First-principles data

bismuth vanadium oxide (Bi$_3$VO$_7$) [No. 2]; r2SCAN; magnetic moment: 0.00 μB/formula unit
CaIrO3 [Cmcm]; optB88-vdW; magnetic moment: 0.00 μB/formula unit
calcium mercury zinc sulfide (CaHgZn$_2$S$_4$) [No. 121]; r2SCAN; magnetic moment: 0.00 μB/formula unit
MgBeN [R-3m]; r2SCAN+rVV10; magnetic moment: 0.00 μB/formula unit
CdSnSbAs [Cc]; r2SCAN+rVV10; magnetic moment: 0.00 μB/formula unit
Eu$_3$Ge$_2$Si$_3$ [No. 190]; PBE+U (remark: another spin order may be lower); magnetic moment: 21.19 μB/formula unit
K$_2$FeSbSe$_4$ [No. 12]; r2SCAN+rVV10; magnetic moment: 0.00 μB/formula unit
rhombohedral PrNiO$_3$; r2SCAN (remark: 4f moments left out); magnetic moment: 1.0 μB/formula unit
lanthanum nitride (LaN$_2$) [No. 15]; r2SCAN+rVV10; magnetic moment: 0.00 μB/formula unit
CdSe2 [Pbca]; HSEsol; magnetic moment: 0.00 μB/formula unit
Co2NbIn [Fm-3m]; r2SCAN; magnetic moment: 2.0 μB/formula unit
sodium magnesium molybdenum oxide (Na$_2$MgMoO$_4$) [No. 31]; r2SCAN+U; magnetic moment: 0.00 μB/formula unit